Within PET-MAD-S 1.6 (machine-learned potential), In₄PAsSb₂ (space group R3m, rhombohedral) is found to have a volume of the unit cell (hexagonal axes) of 740.3 Å³, a number of formula units Z of 3 and a volume per atom of 30.85 Å³.

ordered PtPd₃As₀.₅P₀.₅ (space group Cm, monoclinic) was studied in DFT-PBEsol, where its volume of the unit cell equals 304.8 Å³ and its number of atoms in the cell equals 20.

Within PET-MAD-S 1.6 (machine-learned potential), PbHgF₆ (space group R-3, rhombohedral) is found to have a volume of the unit cell (hexagonal axes) of 387.4 Å³, a number of atoms in the cell of 24 and a volume per atom of 16.14 Å³.

BeCd₂SSe₂ (space group P3m1, trigonal) was studied in MACE-MPA-0 (machine-learned potential), where its volume of the unit cell equals 145.7 Å³ and its number of atoms in the cell equals 6.

ordered Ge₀.₅Si₀.₅As (space group R3m, rhombohedral) was studied in r2SCAN+rVV10, where its volume of the unit cell (hexagonal axes, 12 atoms) equals 281.3 Å³.

Ag3Sn (space group P63/mmc) was studied in DFT-r2SCAN, where its volume of the unit cell equals 150.8 Å³ and its number of formula units Z equals 2.

anti-ReO3-type Na₃N was studied in CHGNet 0.3.0 (machine-learned potential), where its volume of the unit cell equals 104.2 Å³, its number of formula units Z equals 1 and its volume per atom equals 26.04 Å³.

Within DFT-r2SCAN, Pd₅MgAs (space group P4/mmm, tetragonal) is found to have a volume of the unit cell (Z = 1) of 110.1 Å³ and a volume per atom of 15.73 Å³.

SiC (space group P3m1, trigonal) was studied in PET-MAD-S 1.6 (machine-learned potential), where its volume of the unit cell equals 103.5 Å³ and its number of formula units Z equals 5.

CoFe₃MnAs₄ (space group Cm, monoclinic) was studied in DFT-r2SCAN, where its volume of the unit cell equals 279.4 Å³ and its number of atoms in the cell equals 18.

Within PET-OMat-S (machine-learned potential), BaEr2NiO5 (space group Immm) is found to have a volume of the unit cell (18 atoms) of 247.0 Å³.

InNaAsH (space group P6₃mc, hexagonal) was studied in DFT-r2SCAN, where its volume of the unit cell equals 170.0 Å³ and its number of formula units Z equals 2.